crystal  symmetry  case  theory  result
AgCrTiS$_{4}$  I2$_{1}$2$_{1}$2$_{1}$, orthorhombic  temperature: 300 K  r2SCAN  lattice contribution to the thermal conductivity parallel to a 2.5 W m-1 K-1; lattice contribution to the b-axis thermal conductivity 2.4 W m-1 K-1; c-axis phonon thermal conductivity k$_{ph}$ 2.0 W m-1 K-1
Mn$_{2}$Fe$_{3}$Al$_{4}$  P$\bar{3}$m1, trigonal  -  r2SCAN  total magnetic moment per atom 1.4 μB/atom